DFT results

compound, space group, functional, result
SrCuZn₂Ga, Imm2, r²SCAN, unit-cell volume 194.2 Å³; number of formula units Z 2
14H-SiC, P3m1, GGA-PBEsol, volume of the unit cell (28 atoms) 290.9 Å³
Mg₂AuTaO₆, P2₁/m, r²SCAN, unit-cell volume 227.2 Å³; number of atoms in the cell 20
A15 V₃Au, Pm-3n, DFT-LDA, unit cell volume 109.0 Å³; number of formula units Z 2; volume per atom 13.63 Å³
GeF₃, Fm-3m, PET-MAD-S 1.6 (machine-learned potential), conventional cell volume 532.1 Å³; number of atoms in the cell 32; volume per atom 16.63 Å³
LaMnAsTe, I-4m2, r2SCAN+rVV10, unit cell volume 436.6 Å³; number of formula units Z 4; volume per atom 27.29 Å³
Mg12Hf11CrB47C, Cm, GGA-PBEsol, unit cell volume (Z = 2) 1380 Å³
NaCoSnO4, P4122, r²SCAN, cell volume V 324.0 Å³; number of atoms in the cell 28